| crystal | symmetry | theory | result |
|---|---|---|---|
| rhombohedral ordered Sr0.5Ca0.5O | No. 166 | r2SCAN meta-GGA | mean on-site force constant Φii of Sr 141 N/m; mean on-site force constant Φii of Ca 127 N/m; mean on-site force constant Φii of O 104 N/m |
| G-phase Ni16Hf6Ge7 | - | r2SCAN meta-GGA | mean on-site force constant Φii of Hf 156 N/m; mean on-site force constant Φii of Ni 144 N/m; mean on-site force constant Φii of Ge 198 N/m |
| rhombohedral zirconium tin oxide ZrSnO3 | No. 148 | r2SCAN+rVV10 | mean on-site force constant Φii of Zr 357 N/m; mean on-site force constant Φii of Sn 159 N/m; mean on-site force constant Φii of O 175 N/m |
| monoclinic arsenic triselenide | No. 12 | r2SCAN+rVV10 | mean on-site force constant Φii of As 107 N/m; mean on-site force constant Φii of Se 93 N/m |
| A15 trimolybdenum silicide | No. 223 | r2SCAN meta-GGA | mean on-site force constant Φii of Mo 257 N/m; mean on-site force constant Φii of Si 161 N/m |
| AgCoS2 | P63/mmc | r2SCAN meta-GGA | mean on-site force constant Φii of Ag 79 N/m; mean on-site force constant Φii of Co 286 N/m; mean on-site force constant Φii of S 200 N/m |
| corundum-type lutetium sulfide | - | r2SCAN meta-GGA | mean on-site force constant Φii of Lu 138 N/m; mean on-site force constant Φii of S 115 N/m |
| monoclinic calcium orthogermanate | No. 14 | r2SCAN meta-GGA | mean on-site force constant Φii of Ca 126 N/m; mean on-site force constant Φii of Ge 603 N/m; mean on-site force constant Φii of O 217 N/m |
| trigonal V6C5 | - | r2SCAN meta-GGA | mean on-site force constant Φii of V 301 N/m; mean on-site force constant Φii of C 301 N/m |
| orthorhombic ordered Ba0.75Ca0.25S | No. 65 | r2SCAN+rVV10 | mean on-site force constant Φii of Ba 83 N/m; mean on-site force constant Φii of Ca 53 N/m; mean on-site force constant Φii of S 67 N/m |
| monoclinic BaCl2·2H2O | No. 14 | r2SCAN meta-GGA | mean on-site force constant Φii of Ba 80 N/m; mean on-site force constant Φii of O 546 N/m; mean on-site force constant Φii of H 265 N/m; mean on-site force constant Φii of Cl 42 N/m |
| orthorhombic barium zinc arsenide Ba2ZnAs2 | No. 36 | r2SCAN+rVV10 | mean on-site force constant Φii of Ba 67 N/m; mean on-site force constant Φii of Zn 75 N/m; mean on-site force constant Φii of As 85 N/m |